With r²SCAN+rVV10, we obtain for Cu₂Ge₂MoTe₅ (P312) a total magnetic moment of 0.00 μB/formula unit.